Bi2AlCrO6 (R3) by r2SCAN+U (remark: without LO-TO splitting) => highest optical phonon frequency at Γ 721 cm^-1
SrCaZn<sub>2</sub>As<sub>3</sub> (C2/m), magnesium at an interstitial site by a hydrogen-like model (on r2SCAN's band mass) (remark: a hydrogen-like estimate) => deepest defect transition level, from the nearer of the VBM and CBM 0.04 eV
TiIrRhCu (Pmmm) by PET-OMAD-S (machine-learned potential) => volume per atom 13.3 Å^3/atom
Hf<sub>3</sub>Zr<sub>2</sub>C<sub>2</sub> (P3m1) by PBEsol, from the Fermi surface => average plasma frequency ω<sub>p</sub> 2.68 eV
KGaSiS4 (I-4) by r2SCAN+D3(BJ) => lowest zone-center optical phonon frequency (negative if imaginary) 81.36 cm^-1, average high-frequency dielectric constant 4.402, long-wavelength index of refraction (isotropic average) 2.098, Δn (n<sub>e</sub> − n<sub>o</sub>) -0.064
InTiMoO6 (P42nm) by HSE06 => max abs(m) in Mo atomic spheres 0.53 μ_B
ScGaAl<sub>4</sub>N<sub>6</sub> (P3m1), phosphorus substitutional on nitrogen (site 2 of 6), 1 in 24 by r2SCAN => calculated largest spacing between adjacent energy levels near the Fermi level 2.408 eV, calculated occupied-unoccupied gap 2.408 eV
Ni<sub>3</sub>Sb (I4/mmm) by r2SCAN => net magnetic moment μ 0.00 Bohr magnetons per atom